HSE06 predicts that Li₃NbTe₄ (space group #215) has a theoretical E_g (direct) of 2.43 eV.